DFT results

With PET-OMat-S (machine-learned potential), we obtain for Pb3SnZn2Te6 (space group P3m1) a volume of the conventional unit cell (12 atoms) of 389.0 Å³ and a volume per atom of 32.42 Å³. With PBEsol, we obtain for VCl (space group Fm-3m) (remark: not the ground state) a conventional cell volume (8 atoms) of 132.2 Å³. Calculations on Heusler Ru2FeSi with PBE yield a volume of the conventional unit cell (Z = 4) of 205.5 Å³. With SevenNet-0 (machine-learned potential), we obtain for Ti2AlO (space group P63/mmc) a unit-cell volume of 104.6 Å³, a number of atoms in the cell of 8 and a volume per atom of 13.08 Å³. With r²SCAN, we obtain for BaGe5 (space group Imma) a unit cell volume of 570.7 Å³, a number of atoms in the cell of 24 and a volume per atom of 23.78 Å³. Calculations on UV2 (space group Fd-3m) with HISS yield a volume of the unit cell (Z = 8) of 375.7 Å³. Calculations on pilsenite (Bi4Te3) (space group R-3m) with LDA yield a unit cell volume (hexagonal axes) of 693.0 Å³, a number of formula units Z of 3 and a volume per atom of 33.00 Å³. Calculations on HfTaCN (space group P3m1) with MACE-MPA-0 (machine-learned potential) yield a unit cell volume of 46.11 Å³ and a number of atoms in the cell of 4. With r²SCAN, we obtain for Zr2TiRh3 (space group Immm) a unit cell volume of 203.7 Å³, a number of atoms in the cell of 12 and a volume per atom of 16.98 Å³. Calculations on Y-123 (Ba2YCu3O7) with revPBE+D3 yield a unit cell volume of 172.5 Å³, a number of atoms in the cell of 13 and a volume per atom of 13.27 Å³. With PBE+D3(BJ), we obtain for BiSbTe3 (space group Cm) a unit cell volume of 325.4 Å³ and a number of formula units Z of 2. Calculations on CTe2 (space group P42/mnm) with LDA yield a volume of the unit cell (Z = 2) of 194.5 Å³.